YSc4Se6 (Cmcm) / r2SCAN, with independent particles / imaginary refractive index k of the film at 193 nm: 1.92 / thin-film refractive index (n) at λ = 193 nm: 1.94 / layer thickness d (OD = 3, λ = 193 nm): 55 nm
Ca2Hf7O16 (R-3) / r2SCAN with the gap of HSE06, with independent particles / imaginary refractive index k of the film at 193 nm: 0.09 / thin-film refractive index (n) at λ = 193 nm: 2.65
Bi5Pd2Ge3Sb5O30 (C2) / r2SCAN+rVV10 with the gap of HSE06, with independent particles / imaginary refractive index k of the film at 193 nm: 1.16 / thin-film refractive index (n) at λ = 193 nm: 2.20
CaSc4Rh5 (P4/mmm) / r2SCAN, with independent particles / imaginary refractive index k of the film at 193 nm: 2.54 / thin-film refractive index (n) at λ = 193 nm: 1.18 / layer thickness d (OD = 3, λ = 193 nm): 43 nm
Ba2PdGa7 (P-4m2) / r2SCAN, with independent particles / imaginary refractive index k of the film at 193 nm: 1.97 / thin-film refractive index (n) at λ = 193 nm: 0.84
Ga11Ti2V11O48 (P1) / r2SCAN with the gap of HSE06, with independent particles / imaginary refractive index k of the film at 193 nm: 1.18 / thin-film refractive index (n) at λ = 193 nm: 2.20